Simulation summary

ScZrN2 [R-3m] by DFT-r2SCAN → electric field gradient (EFG) V_zz at scandium nuclei 0.22 ×10²¹ V/m², asymmetry parameter of the electric field gradient at Sc 0.00, size of the Sc NMR quadrupolar coupling C_Q 1.19 MHz, highest NQR transition frequency for Sc 0.255 MHz, electric field gradient (EFG) V_zz at zirconium nuclei -0.54 ×10²¹ V/m², asymmetry parameter of the electric field gradient at Zr 0.00